Computed values

DFT-r2SCAN gives SnInNi2 (space group P-6m2) a cell volume of 68.54 Å³ and a number of atoms in the cell of 4.

DFT-HSE06 predicts that WGa (space group Cmcm) has a volume of the unit cell (8 atoms) of 121.4 Å³.

DFT-r2SCAN predicts that AlYYbO4 (space group I4mm) has a unit cell volume (14 atoms) of 157.2 Å³ and a volume per atom of 11.23 Å³.

PET-OMat-S (machine-learned potential) predicts that Ga3InN4 (space group P-6m2) has a cell volume of 100.8 Å³ and a number of formula units Z of 1.

DFT-r2SCAN gives InSbP4O14 (space group Pna21) a volume of the unit cell of 1028 Å³ and a number of atoms in the cell of 80.

DFT-r2SCAN gives Ir7NiTa4 (space group C2/m) a unit cell volume of 359.5 Å³, a number of formula units Z of 2 and a volume per atom of 14.98 Å³.

DFT-r2SCAN predicts that IrRuVMg (space group F-43m) has a unit cell volume of 221.3 Å³, a number of atoms in the cell of 16 and a volume per atom of 13.83 Å³.

rVV10 predicts that As4O2Se3S (space group P1) has a unit cell volume (Z = 1) of 221.2 Å³.

DFT (LDA) predicts that AgMgY4 (space group P4/mmm) has a volume of the conventional unit cell (6 atoms) of 155.2 Å³.

MS-PBEl gives NaKRbAs (space group P63mc) a unit cell volume (8 atoms) of 290.5 Å³ and a volume per atom of 36.31 Å³.

DFT-PBEsol gives Cd2ZnMgS2Se2 (space group Pm) a unit cell volume of 194.5 Å³ and a number of formula units Z of 1.

DFT-r2SCAN predicts that HfZr2VN4 (space group I4/mmm) (remark: not the ground state) has a unit cell volume (Z = 2) of 182.7 Å³ and a volume per atom of 11.42 Å³.